First-principles data

Compound  Symmetry  Method  Result
TaNb5N6  R3, No. 146  PBEsol  unit cell volume (hexagonal axes, Z = 3) 462.6 Å³
V6GaSi  Pm-3  r2SCAN  unit cell volume 104.9 Å³; number of atoms in the cell 8; volume per atom 13.11 Å³
AlB2-type VB2  P6/mmm  HISS+SOC  unit cell volume 22.48 Å³; number of formula units Z 1
Ge2AsPSe2  P-1, No. 2  HSE06+D3(BJ)  unit cell volume 270.5 Å³; number of formula units Z 2; volume per atom 22.54 Å³